Within PBEsol, orthorhombic Ba2SiO4 (Pnma) is found to have a volume of the conventional unit cell (28 atoms) of 437.3 Å³ and a volume per atom of 15.62 Å³.

Within r2SCAN+rVV10, LiNiGa2 (Fm-3m) is found to have a volume of the conventional unit cell of 197.0 Å³, a number of atoms in the cell of 16 and a volume per atom of 12.31 Å³.